Computed values

Y2AsBi (P4/nmm); rMS-RPBEl; conventional cell volume (8 atoms) 258.1 Å³
In3Na5O4 (P2); GGA-PBE; conventional cell volume (12 atoms) 235.5 Å³
SrAuBi (P63/mmc); r2SCAN meta-GGA; conventional cell volume (Z = 2) 180.0 Å³; volume per atom 30.00 Å³
Mg2AlNb6C3 (Cm); HSE03; conventional cell volume 366.6 Å³; number of atoms in the cell 24
erbium monosilicide (ErSi) (Pnma); r2SCAN+rVV10; conventional cell volume (8 atoms) 164.8 Å³; volume per atom 20.60 Å³
Cu2SnBr6 (R-3); r2SCAN+rVV10; conventional cell volume (hexagonal axes) 721.7 Å³; number of formula units Z 3
SrMg5Se6 (C2/m); r2SCAN meta-GGA; conventional cell volume 531.9 Å³; number of formula units Z 2
Cs4IO6(IO3)2 (R-3m); r2SCAN meta-GGA; conventional cell volume (hexagonal axes) 1162 Å³; number of formula units Z 3
TaAg2In (P2/m); PET-OMat-S (machine-learned potential); conventional cell volume 76.15 Å³; number of formula units Z 1
Pt31ZrS32 (Imm2); r2SCAN meta-GGA; conventional cell volume (128 atoms) 2408 Å³; volume per atom 18.81 Å³
GePbCSn (R3m); PBE+D3(BJ); conventional cell volume (hexagonal axes) 292.0 Å³; number of formula units Z 3
AlGaO3 (Cm); DFT-LDA; conventional cell volume 195.3 Å³; number of atoms in the cell 20
Pr2IrSi2 (C2/m); r2SCAN meta-GGA; conventional cell volume 441.6 Å³; number of atoms in the cell 20
Nd5NSe4 (P-1); r2SCAN meta-GGA; conventional cell volume 493.4 Å³; number of atoms in the cell 20
Li3SbO4 (P2/c); GGA-PBEsol; conventional cell volume 151.5 Å³; number of formula units Z 2; volume per atom 9.471 Å³
C13H5ClO9Ru3 (P-1); r2SCAN+rVV10; conventional cell volume 840.7 Å³; number of atoms in the cell 62
Ho3Al2 (P42/mnm); r2SCAN meta-GGA; conventional cell volume (Z = 4) 504.4 Å³
MgIn2Cl4 (C2/m); DFT-LDA; conventional cell volume (Z = 2) 329.4 Å³
NaTh (Cmmm); GGA-PBEsol; conventional cell volume (4 atoms) 127.9 Å³
AgAuO2 (P21/c); r2SCAN meta-GGA; conventional cell volume (8 atoms) 115.7 Å³
PbCuAsS3 (Pmn21); BLYP; conventional cell volume 646.8 Å³; number of atoms in the cell 24; volume per atom 26.95 Å³
RuSnPb (Ima2); GGA-PBEsol; conventional cell volume 243.0 Å³; number of atoms in the cell 12
LaCuZnIn (F-43m); r2SCAN meta-GGA; conventional cell volume (16 atoms) 334.2 Å³
MgSnTe2 (R-3m); HSE06 hybrid DFT; conventional cell volume (hexagonal axes) 701.7 Å³; number of atoms in the cell 24